{"compound": "FeNi3Al4", "space_group": "P4/mmm", "method": "SOGGA", "lowest optical phonon at the zone centre (negative if imaginary) [cm⁻¹]": 127.2}
{"compound": "Fe3Co", "space_group": "Imma", "method": "r²SCAN", "volume [Å³/atom]": 11.5}
{"compound": "Ac2CuIrO8", "space_group": "P-1", "method": "r²SCAN", "magnetic moment [μB/atom]": 0.00}
{"compound": "Sc2AgZn3", "space_group": "Pmm2", "method": "r²SCAN", "elastic constant (C11) [GPa]": 112, "elastic constant (C12) [GPa]": 57.4, "elastic constant (C13) [GPa]": 42.8, "elastic constant (C22) [GPa]": 165, "elastic constant (C23) [GPa]": 72.1, "elastic constant (C33) [GPa]": 181}